At the EAM (force field) level, Ta6W in C2/m (+4.5% biaxial strain in the (010) plane) shows an energy relative to the unstrained cell of 55.65 meV/atom and a mean in-plane stress, positive in tension of 11.12 GPa.
According to r2SCAN meta-GGA, Mg2RuSn in P63/mmc has a shear modulus of 38.8 GPa, a Young's modulus of 102 GPa, a Poisson ratio of 0.31, a density of 5.77 g/cm³, a hydrostatic bulk modulus of 86.4 GPa and a universal anisotropy index of 0.47.
According to r2SCAN+rVV10 shifted to the HSE06 gap, C₁₁H₉BrN₂O₂ in #2 has an onset of direct absorption at 1 per μm of 3.93 eV, a computed onset above band gap of 0.04 eV, an onset of direct absorption at 10 per μm of 3.96 eV, a direct absorption at 589 nm of 0.00 per μm and an efficiency of an ideal solar cell 0.5 μm thick by direct absorption of 0.1 %.
At the r2SCAN meta-GGA level, ordered Ta₀.₅Nb₀.₅W in #123 shows a resistivity times mean free path along worst axis of 6.98 ×10⁻¹⁶ Ω m².
According to r2SCAN with spin–orbit coupling, RbAs₄F₁₃ in #82 has a valence spin splitting of 0.00 meV and a conduction spin splitting of 0.00 meV.
At the r2SCAN meta-GGA level, InNaRb₂Br₄ in #10 shows a lowest optical phonon at the zone centre (negative if imaginary) of 26.03 cm⁻¹, a mean electronic relative permittivity of 3.046 and a long-wavelength refractive index (mean over directions) of 1.745.
According to r2SCAN+rVV10, C₅H₄BrClCuN in #14 has a shear modulus of 5.4 GPa, a Young's modulus of 14.5 GPa, a Poisson ratio of 0.34, a density of 2.57 g/cm³, a hydrostatic bulk modulus of 14.8 GPa and a universal anisotropy index of 1.4.
At the r2SCAN with spin–orbit coupling level, In₂FeHf₆ in #189 shows an orbital moments (spins along [120], Fe) of 0.030 μB.